Simulation summary

lanthanum europium sulfide La2EuS4 in #122, at T = 600 K by r2SCAN -> lattice thermal conductivity (a) 1.1 W/(m K), lattice thermal conductivity (b) 1.1 W/(m K), lattice thermal conductivity (c) 1.1 W/(m K)
A15 V3Ir in #223, at T = 600 K by r2SCAN (remark: metallic, and in good metals electrons carry most of the heat; by r2SCAN, their part is 44 W/(m K) at 300 K; the lattice part leaves out scattering by electrons, so may be too high) -> lattice thermal conductivity 21 W/(m K), isotopically pure lattice thermal conductivity 21 W/(m K), lattice thermal conductivity in 100 nm grains 14 W/(m K), lattice thermal diffusivity 7.0 mm²/s, isochoric heat capacity 3.00 MJ/(m³ K), heat capacity weighted anharmonic linewidth percent of frequency 0.36